Computed values

Sn2GePb [Pm] / DFT-PBE / volume of the conventional unit cell (Z = 4) 555.9 Å³
RbLiHgTe [F-43m] / r2SCAN+D3(BJ) / volume of the unit cell (16 atoms) 501.8 Å³
ordered LuSe0.25S0.75 [Pm-3m] / PET-OMAD-S (machine-learned potential) / cell volume V (8 atoms) 157.7 Å³ / volume per atom 19.72 Å³
CsPbSb [Cmc2_1] / hybrid DFT (HSE06) / volume of the conventional unit cell 524.6 Å³ / number of atoms in the cell 12 / volume per atom 43.72 Å³
La2Cd4Zn2GaSn [C222] / DFT-PBEsol / cell volume V 459.1 Å³ / number of atoms in the cell 20 / volume per atom 22.96 Å³
Nb3Mo18Tc4S47 [P3] / r2SCAN+rVV10 / conventional cell volume (72 atoms) 1295 Å³ / volume per atom 17.98 Å³
AgAu2PS4 [I-42m] / DFT (r2SCAN) / volume of the conventional unit cell (Z = 2) 339.7 Å³ / volume per atom 21.23 Å³
GaAs / hybrid DFT (HSE06) / unit cell volume (Z = 4) 183.5 Å³
Al2HfO5 [Cmcm] / DFT-PBEsol / cell volume V 352.1 Å³ / number of atoms in the cell 32
MgLa3O [Pm-3m] / LAK / unit cell volume (Z = 1) 141.8 Å³ / volume per atom 28.36 Å³
NiAl2 [Fm-3m] / DFT (LDA) / unit cell volume 174.5 Å³ / number of atoms in the cell 12 / volume per atom 14.54 Å³
γ-InSe [R3m] / rev-vdW-DF2 / unit-cell volume (hexagonal axes, Z = 6) 358.7 Å³
InGaB2As4 [P1] / DFT-PBEsol (remark: doubtful: it relaxed to a cell whose proportions differ from the given one's by over 8%) / volume of the unit cell 149.6 Å³ / number of formula units Z 1
Tl3WO3F3 [R3] / DFT-PBEsol / conventional cell volume (hexagonal axes, 30 atoms) 547.9 Å³
MoZrCrRu [P4mm] / WC / cell volume 61.05 Å³ / number of atoms in the cell 4
Ba4Sr2Se3Te3 [P-1] / DFT (r2SCAN) / cell volume (Z = 1) 458.8 Å³ / volume per atom 38.23 Å³
V3Mo2Cr4 [P-3m1] / MACE-MPA-0 (machine-learned potential) / unit-cell volume (9 atoms) 118.3 Å³
ordered Ga0.6Al0.4As0.6P0.2Sb0.2 [C2] / DFT (r2SCAN) / unit cell volume (40 atoms) 938.5 Å³
AuI [Cmcm] / vdW-DF2 / volume of the unit cell 321.0 Å³ / number of formula units Z 4 / volume per atom 40.13 Å³
Pb2TiSnO6 [P4mm] / DFT-PBEsol / unit cell volume (10 atoms) 130.3 Å³
K3B6O10Cl [R3m] / DFT (r2SCAN) / volume of the unit cell (hexagonal axes, 60 atoms) 778.8 Å³
Ho9Ti6TaO28 [R-3m] / DFT (r2SCAN) / unit cell volume (hexagonal axes) 1575 Å³ / number of atoms in the cell 132
BaSrZrWO4N2 [Cc] / r2SCAN+rVV10 / cell volume V 576.8 Å³ / number of atoms in the cell 40
SbSeI [P3m1] / DFT (r2SCAN) / unit-cell volume (3 atoms) 103.7 Å³ / volume per atom 34.56 Å³